Simulation summary

* HfTa$_3$Ni$_2$ [#42]: r2SCAN meta-GGA abs(C$_Q$) for Ni 11.1 MHz, highest Ni NQR frequency 5.74 MHz
* NaAl(CN$_2$)$_2$ [#60]: r2SCAN meta-GGA abs(C$_Q$) for Al 1.13 MHz, highest Al NQR frequency 0.326 MHz, C-site V$_{zz}$ -4.10 ×10²¹ V/m², electric field gradient asymmetry η at the carbon nucleus 0.06
* Sc3Ru3GaGe2 [P-62m]: r2SCAN meta-GGA abs(C$_Q$) for Ru 72.8 MHz, highest Ru NQR frequency 21.8 MHz, Ga-site V$_{zz}$ -0.16 ×10²¹ V/m², electric field gradient asymmetry η at the gallium nucleus 0.00, abs(C$_Q$) for Ga 0.669 MHz, highest Ga NQR frequency 0.335 MHz
* AgPbAsO4 [P-1]: r2SCAN meta-GGA abs(C$_Q$) for As 7.74 MHz, highest As NQR frequency 4.15 MHz
* ZrCrP [Pnma]: r2SCAN meta-GGA abs(C$_Q$) for Cr 5.05 MHz, highest Cr NQR frequency 2.88 MHz, P-site V$_{zz}$ 1.72 ×10²¹ V/m², electric field gradient asymmetry η at the phosphorus nucleus 0.45
* ScMnPd$_6$ [#123]: r2SCAN meta-GGA abs(C$_Q$) for Mn 0.727 MHz, highest Mn NQR frequency 0.218 MHz
* Ti$_2$MoSi$_2$ [#127]: r2SCAN meta-GGA abs(C$_Q$) for Mo 1.58 MHz, highest Mo NQR frequency 0.475 MHz, Si-site V$_{zz}$ -1.90 ×10²¹ V/m², electric field gradient asymmetry η at the silicon nucleus 0.63
* Ba$_6$PdPtIn [#149]: r2SCAN meta-GGA abs(C$_Q$) for Pd 13.1 MHz, highest Pd NQR frequency 3.92 MHz, In-site V$_{zz}$ 4.63 ×10²¹ V/m², electric field gradient asymmetry η at the indium nucleus 0.00, abs(C$_Q$) for In 86.5 MHz, highest In NQR frequency 14.4 MHz
* Ba$_3$CoN$_3$ [#176]: r2SCAN meta-GGA abs(C$_Q$) for Co 71.1 MHz, highest Co NQR frequency 15.2 MHz, N-site V$_{zz}$ -1.26 ×10²¹ V/m², electric field gradient asymmetry η at the nitrogen nucleus 0.73, abs(C$_Q$) for N 0.620 MHz, highest N NQR frequency 0.578 MHz
* BaCrTe$_3$ [#57]: r²SCAN+rVV10 abs(C$_Q$) for Cr 2.39 MHz, highest Cr NQR frequency 1.27 MHz
* Cr$_2$AlB$_6$ [#191]: r2SCAN meta-GGA abs(C$_Q$) for Al 0.999 MHz, highest Al NQR frequency 0.300 MHz, B-site V$_{zz}$ 0.76 ×10²¹ V/m², electric field gradient asymmetry η at the boron nucleus 0.20, abs(C$_Q$) for B 0.748 MHz, highest B NQR frequency 0.376 MHz
* MnRh$_5$B$_2$ [#71]: r2SCAN meta-GGA abs(C$_Q$) for B 0.405 MHz, highest B NQR frequency 0.204 MHz
* Hf$_2$PtZn [#123]: r2SCAN meta-GGA abs(C$_Q$) for Zn 6.89 MHz, highest Zn NQR frequency 2.07 MHz
* KCuMgSe$_2$ [#13]: r²SCAN+rVV10 abs(C$_Q$) for Cu 52.6 MHz, highest Cu NQR frequency 27.0 MHz, Mg-site V$_{zz}$ 0.83 ×10²¹ V/m², electric field gradient asymmetry η at the magnesium nucleus 0.08, abs(C$_Q$) for Mg 3.98 MHz, highest Mg NQR frequency 1.19 MHz
* ordered Sr$_{0.5}$Ca$_{0.5}$Te [#166]: r²SCAN+rVV10 abs(C$_Q$) for Ca 0.153 MHz, highest Ca NQR frequency 0.033 MHz, Te-site V$_{zz}$ -0.128 ×10²¹ V/m², electric field gradient asymmetry η at the tellurium nucleus 0.00
* RuSbAs [#14]: r2SCAN meta-GGA abs(C$_Q$) for Sb 369 MHz, highest Sb NQR frequency 104 MHz, As-site V$_{zz}$ -16.2 ×10²¹ V/m², electric field gradient asymmetry η at the arsenic nucleus 0.60, abs(C$_Q$) for As 122 MHz, highest As NQR frequency 64.5 MHz
* MgNiPt$_2$ [#123]: r2SCAN meta-GGA abs(C$_Q$) for Ni 23.6 MHz, highest Ni NQR frequency 11.8 MHz
* ZrNb$_2$C$_3$ [#71]: r2SCAN meta-GGA abs(C$_Q$) for Nb 9.43 MHz, highest Nb NQR frequency 1.48 MHz
* ScRu2GaC [Cmcm]: r2SCAN meta-GGA abs(C$_Q$) for Ru 69.2 MHz, highest Ru NQR frequency 19.8 MHz, Ga-site V$_{zz}$ 7.99 ×10²¹ V/m², electric field gradient asymmetry η at the gallium nucleus 0.99, abs(C$_Q$) for Ga 33.1 MHz, highest Ga NQR frequency 19.0 MHz
* SrHfZr$_2$N$_4$ [#160]: r2SCAN meta-GGA abs(C$_Q$) for Hf 624 MHz, highest Hf NQR frequency 134 MHz
* SrPd3Si2 [P6/mmm]: r2SCAN meta-GGA abs(C$_Q$) for Pd 22.5 MHz, highest Pd NQR frequency 6.23 MHz, Si-site V$_{zz}$ -3.47 ×10²¹ V/m², electric field gradient asymmetry η at the silicon nucleus 0.00
* Ba$_3$BiRuIrO$_9$ [#9]: r2SCAN meta-GGA abs(C$_Q$) for Ru 19.6 MHz, highest Ru NQR frequency 5.37 MHz
* Sr$_2$Pd$_4$GeBi$_3$ [#115]: r2SCAN meta-GGA abs(C$_Q$) for Ge 36.6 MHz, highest Ge NQR frequency 6.11 MHz
* LiSr$_3$BiO$_6$ [#15]: r2SCAN meta-GGA abs(C$_Q$) for Bi 17.8 MHz, highest Bi NQR frequency 2.90 MHz